Computed values

| compound | symmetry | functional | remark | result |
|---|---|---|---|---|
| CsCl-type ScAg | - | PET-MAD-S 1.6 (machine-learned potential) | - | unit cell volume (2 atoms) 40.09 Å³ |
| FeBe5 | F-43m | r2SCAN | - | volume of the unit cell (Z = 4) 202.3 Å³ |
| theta-CuAl2 | I4/mcm | r2SCAN | - | unit cell volume (Z = 4) 172.8 Å³ |
| Sr<sub>6</sub>YAl(BO<sub>3</sub>)<sub>6</sub> | R-3 | r2SCAN | - | cell volume V (hexagonal axes, Z = 3) 1164 Å³ |
| Cu5InTe4 | P3m1 | r²SCAN+rVV10 | - | unit-cell volume 233.1 Å³; number of formula units Z 1 |
| LuFe<sub>2</sub>Si<sub>2</sub> | I4/mmm | HISS | - | cell volume (10 atoms) 140.2 Å³ |
| La<sub>2</sub>PtSe | R-3m | HISS | - | unit cell volume (hexagonal axes) 344.1 Å³; number of formula units Z 3 |
| Nowotny–Juza LiCdP | - | B3LYP | - | cell volume V 235.6 Å³; number of atoms in the cell 12 |
| Co<sub>3</sub>Cu<sub>3</sub>Sn<sub>2</sub> | R-3m | MACE-MPA-0 (machine-learned potential) | - | unit-cell volume (hexagonal axes, 24 atoms) 322.9 Å³ |
| ThHg<sub>2</sub>Sn | I4/mmm | r2SCAN | - | cell volume 206.7 Å³; number of atoms in the cell 8 |
| BaPbZr2O6 | Pmm2 | PET-MAD-S 1.6 (machine-learned potential) | - | cell volume 147.6 Å³; number of atoms in the cell 10 |
| Zn<sub>4</sub>SSe<sub>2</sub>Te | I-42m | SCAN0 | doubtful: the cell isn't fully relaxed | cell volume 367.6 Å³; number of formula units Z 2 |
| Cs<sub>2</sub>NiF<sub>6</sub> | Fm-3m | PBEsol | - | conventional cell volume (36 atoms) 667.5 Å³ |
| Y<sub>2</sub>Ni<sub>4</sub>AlGe<sub>3</sub> | P-4m2 | r2SCAN | - | cell volume 157.4 Å³; number of atoms in the cell 10 |
| AsOBr | P21 | r²SCAN+D4 | - | cell volume V 144.5 Å³; number of formula units Z 2 |
| Cs<sub>3</sub>MnI<sub>5</sub> | I4/mcm | r²SCAN+U+rVV10 | - | volume of the unit cell (36 atoms) 1667 Å³; volume per atom 46.30 Å³ |
| La<sub>2</sub>Rh<sub>4</sub>CuNiB<sub>2</sub> | I4/mmm | r2SCAN | - | cell volume 302.5 Å³; number of formula units Z 2 |
| Mg3Cu2In2 | P2/m | PET-OMat-S (machine-learned potential) | - | unit-cell volume (Z = 1) 137.8 Å³ |
| La<sub>3</sub>Ni<sub>2</sub> | I4/mmm | SevenNet-l3i5 (machine-learned potential) | - | conventional cell volume 253.8 Å³; number of formula units Z 2; volume per atom 25.38 Å³ |
| hexagonal V<sub>2</sub>N | - | PBEsol | - | unit cell volume (Z = 3) 91.44 Å³; volume per atom 10.16 Å³ |
| AuCuIn2 | P-3m1 | PET-OMat-S (machine-learned potential) | - | volume of the unit cell 85.20 Å³; number of formula units Z 1 |
| NaCa<sub>4</sub>B<sub>3</sub>N<sub>6</sub> | Im-3m | LAK | - | volume of the unit cell (Z = 2) 379.6 Å³ |
| GeSi<sub>2</sub>O<sub>6</sub> | C222 | MACE-MPA-0 (machine-learned potential) | - | unit cell volume 267.0 Å³; number of atoms in the cell 18 |
| BaPd<sub>2</sub>As<sub>2</sub> | C2/m | PBE | - | cell volume V 220.7 Å³; number of formula units Z 2 |